First-principles data

## orthorhombic Ca3ZnSn2 [Pnma], Mössbauer signal from 119Sn nuclei
r2SCAN results
average Mössbauer isomer shift (IS) referenced to CaSnO3 or SnO2: 1.88 mm/s

## Y3CoSn3 [C2/m], 119Sn Mössbauer spectrum
r2SCAN results
average Mössbauer isomer shift (IS) referenced to CaSnO3 or SnO2: 1.82 mm/s

## Mg4Sn5 [I4/mmm], 119Sn Mössbauer spectrum
r2SCAN results
average Mössbauer isomer shift (IS) referenced to CaSnO3 or SnO2: 2.61 mm/s

## orthorhombic CaSn2S4 [Pnma], Mössbauer signal from 119Sn nuclei
r²SCAN+rVV10 results
average Mössbauer isomer shift (IS) referenced to CaSnO3 or SnO2: 2.69 mm/s

## monoclinic BaIn2Sn3 [C2/m], Mössbauer signal from 119Sn nuclei
r2SCAN results
average Mössbauer isomer shift (IS) referenced to CaSnO3 or SnO2: 2.48 mm/s

## orthorhombic SnS [Amm2], Mössbauer signal from 119Sn nuclei
r²SCAN+rVV10 results
average Mössbauer isomer shift (IS) referenced to CaSnO3 or SnO2: 3.14 mm/s

## monoclinic Yb4Mn2Sn5 [C2/m], Mössbauer signal from 119Sn nuclei
r2SCAN results
average Mössbauer isomer shift (IS) referenced to CaSnO3 or SnO2: 1.93 mm/s

## rhombohedral ordered SnSe0.5S1.5 [R-3m], Mössbauer signal from 119Sn nuclei
r²SCAN+rVV10 results
average Mössbauer isomer shift (IS) referenced to CaSnO3 or SnO2: 1.14 mm/s

## tetragonal Mg4Ni3Sn8 [P-4m2], Mössbauer signal from 119Sn nuclei
r2SCAN results
average Mössbauer isomer shift (IS) referenced to CaSnO3 or SnO2: 2.30 mm/s

## Au3Sn4As [Cmmm], 119Sn Mössbauer spectrum
r2SCAN results
average Mössbauer isomer shift (IS) referenced to CaSnO3 or SnO2: 2.43 mm/s

## AgAuSn2Te4 [P2/m], 119Sn Mössbauer spectrum
r²SCAN+rVV10 results
average Mössbauer isomer shift (IS) referenced to CaSnO3 or SnO2: 2.76 mm/s

## tetragonal Mg3Sn5 [P4/mmm], Mössbauer signal from 119Sn nuclei
r2SCAN results
average Mössbauer isomer shift (IS) referenced to CaSnO3 or SnO2: 2.68 mm/s